DFT results

brannerite (UTi2O6) was studied in DFT (PBEsol), where its total magnetic moment equals 2.00 μB/formula unit.

Mo2Co3Ni (space group P-6m2) was studied in DFT-LDA (remark: another spin order may be lower), where its total magnetic moment equals 1.83 μB/formula unit.

Ti2VO4 (space group Fdd2) was studied in r2SCAN+U+rVV10, where its total magnetic moment equals 1.00 μB/formula unit.

Cu3GaO3 (space group R-3m) was studied in r2SCAN meta-GGA, where its total magnetic moment equals 0.00 μB/formula unit.

Within r2SCAN+rVV10, TlIn3(BO3)4 (space group #167) is found to have a total magnetic moment of 0.00 μB/formula unit.

Within HSE06 hybrid DFT, KDA (KH2AsO4) (space group #122) is found to have a total magnetic moment of 0.00 μB/formula unit.

Within r2SCAN+U+rVV10, CsNa2WBr8 (space group #2) is found to have a total magnetic moment of 1.00 μB/formula unit.

Within r2SCAN meta-GGA, B2 ScCo is found to have a total magnetic moment of 0.00 μB/formula unit.